First-principles data

| compound | space group | method | result |
|---|---|---|---|
| ordered Zn0.4Cd0.6S0.6Te0.4 | R3m, #160 | PET-OMAD-S (machine-learned potential) | lowest q = 0 optical phonon frequency ν_opt (minus sign if imaginary) 26.53 cm^-1 |
| Bi1 Lu2 Te1 | R-3m, #166 | r2SCAN | lowest q = 0 optical phonon frequency ν_opt (minus sign if imaginary) 73.66 cm^-1 |
| As1 Mg1 Ru1 | P4/nmm, #129 | PBEsol | lowest q = 0 optical phonon frequency ν_opt (minus sign if imaginary) 123.4 cm^-1; basal-plane ρe-ph at 300 K 56.64 uOhm cm; c-axis ρe-ph at 300 K 183.6 uOhm cm; electron-phonon coupling constant λ 1.070; electron mean free path at 300 K 2.287 nm |
| C1 Li1 N1 O1 | R3m, #160 | optB88-vdW | lowest q = 0 optical phonon frequency ν_opt (minus sign if imaginary) 76.59 cm^-1 |